First-principles data

1. P6/mmm ScB2(11-20) on Pm-3m TbMg(100), fit 2: r²SCAN+rVV10 work of separation 3.14 J/m2, minimum atom–atom distance between film and substrate 2.61 Å, junction contact potential 0.860 eV
2. Pmmn Cu3Al(021) on R3m Sb2TeSe2(0001): r²SCAN+rVV10 (remark: this method failed a lab check: work of separation) work of separation 0.74 J/m2
3. X2 oxyorthosilicate-type Y2SiO5(001)/Rh(111) interface: r²SCAN+rVV10 (remark: this method failed a lab check: a work of adhesion's change between two substrates) work of separation 1.20 J/m2, W_adh (upper limit 2 × metal surface energy) 1.20 J/m2, Young's contact angle 123 degrees
4. Rh(111) on ScPO4(100) (zircon structure): r²SCAN+rVV10 (remark: this method failed a lab check: a work of adhesion's change between two substrates) work of separation 0.83 J/m2, W_adh (upper limit 2 × metal surface energy) 0.83 J/m2, Young's contact angle 134 degrees
5. cubic TiRu(110)/pyrochlore La2Zr2O7(110): r²SCAN+rVV10 (remark: this method failed a lab check: work of separation) work of separation 1.29 J/m2
6. monoclinic MoO2(10-1)/hexagonal La(0001): r²SCAN+rVV10 work of separation 3.41 J/m2, minimum atom–atom distance between film and substrate 2.25 Å, junction contact potential 1.40 eV
7. hexagonal WC(11-20)/cubic GaN(110), fit 2: r²SCAN+rVV10 (remark: this method failed a lab check: work of separation) work of separation 2.32 J/m2
8. cubic PbTiO3(100)/tetragonal HgCdTe2(001) [zincblende (100)]: r²SCAN+rVV10 work of separation 0.416 J/m2, minimum atom–atom distance between film and substrate 2.50 Å, interface dipole -0.0465 eV
9. orthorhombic Hf3AlN(010)/cubic RbBr(100): r²SCAN+rVV10 (remark: this method failed a lab check: work of separation) work of separation 0.447 J/m2
10. Fm-3m NiSi2(110) on I4/mmm Ba4As2O(001): r²SCAN+rVV10 (remark: this method failed a lab check: work of separation) work of separation 0.855 J/m2
11. cubic Mo3Ga(110)/orthorhombic PbZrO3(100): r²SCAN+rVV10 (remark: this method failed a lab check: work of separation) work of separation 2.19 J/m2
12. NiAl(110) on PtSi(210) (MnP structure): r²SCAN+rVV10 (remark: this method failed its lab check) work of separation 2.62 J/m2, W_adh (upper limit 2 × metal surface energy) 2.62 J/m2, Young's contact angle 72 degrees
13. R-3c Fe2O3(01-12) on R-3c Ga2O3(01-12), fit 2: r²SCAN+rVV10 work of separation 3.09 J/m2, minimum atom–atom distance between film and substrate 1.92 Å, interface dipole -0.156 eV
14. pyrochlore La2Zr2O7(110)/rhombohedral RbDyO2(10-14): r²SCAN+rVV10 work of separation 1.09 J/m2, minimum atom–atom distance between film and substrate 2.03 Å, interface dipole 0.71 eV
15. hexagonal Ti2AlC(0001)/cubic V3Si(111): r²SCAN+rVV10 work of separation 3.79 J/m2, minimum atom–atom distance between film and substrate 2.41 Å, junction contact potential 0.492 eV
16. cubic SrTiO3(110)/cubic Mg2Ge(111): r²SCAN+rVV10 work of separation 0.97 J/m2, minimum atom–atom distance between film and substrate 1.94 Å, interface dipole 0.58 eV
17. Pm-3n Nb3Ge(100) on P63mc BeO(10-10): r²SCAN+rVV10 (remark: this method failed a lab check: work of separation) work of separation 1.07 J/m2
18. R-3c Ni3C(11-23) on P2/c InNbO4(010): r²SCAN+rVV10 (remark: this method failed a lab check: work of separation) work of separation 1.49 J/m2
19. TaN-terminated ε-Fe2N-type Ta2N(11−21)/Sb(0001) interface: r²SCAN+rVV10 work of separation 1.56 J/m2, vertical distance across the interface 2.24 Å
20. cubic AgCl(100)/cubic InAs(100): r²SCAN+rVV10 work of separation 0.78 J/m2, minimum atom–atom distance between film and substrate 2.51 Å, interface dipole 0.23 eV
21. Fm-3m Cu(100) on P-4m2 Ga2AsP(100) [zincblende (110)], fit 2: r²SCAN+rVV10 (remark: this method failed a lab check: work of separation) work of separation 1.78 J/m2
22. FeB-type ZrSi(210)/Al3Sc(111) interface: r²SCAN+rVV10 work of separation 2.51 J/m2, W_adh (upper limit 2 × metal surface energy) 2.51 J/m2, Young's contact angle 47 degrees, vertical distance across the interface 2.02 Å
23. orthorhombic IrGe(001)/hexagonal ZnO(11-20): r²SCAN+rVV10 (remark: this method failed a lab check: work of separation) work of separation 1.60 J/m2
24. P63/mmc C(0001) on Pm-3m Ca3PN(110): r²SCAN+rVV10 (remark: this method failed a lab check: work of separation) work of separation 0.559 J/m2
25. hexagonal MoTe2(0001)/trigonal HfS2(0001): r²SCAN+rVV10 work of separation 0.34 J/m2, minimum atom–atom distance between film and substrate 3.78 Å, interface dipole -0.49 eV
26. orthorhombic V2B3(010)/cubic LaSe(100): r²SCAN+rVV10 work of separation 2.15 J/m2, minimum atom–atom distance between film and substrate 2.34 Å, junction contact potential 1.68 eV
27. rhombohedral Ti5Al2C3(0001)/orthorhombic FeSe2(010): r²SCAN+rVV10 (remark: this method failed a lab check: work of separation) work of separation 3.08 J/m2
28. rhombohedral ZnSnO3(11-20)/monoclinic SrNb2O6(010), fit 2: r²SCAN+rVV10 work of separation 1.67 J/m2, minimum atom–atom distance between film and substrate 1.93 Å, interface dipole 0.775 eV
29. fcc Au(111)/α-SrTa2O6(100): r²SCAN+rVV10 (remark: this method failed a lab check: work of separation) work of separation 0.560 J/m2
30. cubic SrO(100)/tetragonal BaHfN2(001): r²SCAN+rVV10 work of separation 0.522 J/m2, minimum atom–atom distance between film and substrate 2.84 Å, interface dipole -0.114 eV
31. cubic ScSb(100)/monoclinic Bi2Se3O10(11-1): r²SCAN+rVV10 (remark: this method failed a lab check: work of separation) work of separation 0.849 J/m2
32. hexagonal AuSn(10-11)/tetragonal Sr2Nb5O9(001): r²SCAN+rVV10 work of separation 1.27 J/m2, minimum atom–atom distance between film and substrate 2.42 Å